{"compound": "VSr2Cl6", "space_group": "P321", "method": "DFT-r2SCAN", "bulk modulus [GPa]": 29}
{"compound": "Mg(H2PO4)2·4H2O", "space_group": "P-1", "system": "holes in the valence band", "method": "r2SCAN+SOC", "remark": "The holes are so heavy that they may hop rather than move in bands, which the calculation assumes", "Seebeck coefficient at 300 K (doping 1e+18 per cm³) [μV/K]": 737, "Seebeck coefficient at 300 K (doping 1e+19 per cm³) [μV/K]": 538, "Seebeck coefficient at 300 K (doping 1e+20 per cm³) [μV/K]": 339, "Seebeck coefficient at 300 K (doping 1e+21 per cm³) [μV/K]": 131}
{"compound": "Zr2Si2TeS", "space_group": "P4mm", "method": "DFT-r2SCAN", "bulk modulus [GPa]": 73}
{"compound": "YRh2IrC", "space_group": "P4/mmm", "method": "DFT-r2SCAN", "electrons per atom (filled shells, C 2p)": 3.2, "band centre from the Fermi level (filled shells, C 2p) [eV]": -6.33}
{"compound": "Zn4TaHf", "space_group": "F-43m", "method": "DFT-r2SCAN", "colour CIELAB (L*)": 76, "colour CIELAB (a*)": 0.00, "colour CIELAB (b*)": 6, "colour CIELAB (C*)": 6}
{"compound": "laurite (ruthenium disulfide)", "system": "holes in the valence band", "method": "r2SCAN+SOC", "remark": "The undoped crystal's own electrons and holes change the coefficient by 10 μV/K or more up to 10¹⁸ per cm³ at 600 K and up to 10¹⁹ at 900 K, and the second set's often at heavier doping and lower temperature too. Those values, of which some even have their sign reversed, hang on the gap, and on giving electrons and holes the same relaxation time. r2SCAN usually makes a gap too narrow. HSE06 gives these bands a gap of 1.72 eV", "Seebeck coefficient at 300 K (doping 1e+18 per cm³) [μV/K]": 760, "Seebeck coefficient at 300 K (doping 1e+19 per cm³) [μV/K]": 563, "Seebeck coefficient at 300 K (doping 1e+20 per cm³) [μV/K]": 368, "Seebeck coefficient at 300 K (doping 1e+21 per cm³) [μV/K]": 197}
{"compound": "Zn2SnHgTe4", "space_group": "I-4", "method": "DFT (LDA)", "volume [Å³ per atom]": 31.8}
{"compound": "Pt6Co5Cr", "space_group": "Immm", "method": "DFT-r2SCAN", "calculated band gap with spin-orbit coupling [eV]": 0.00}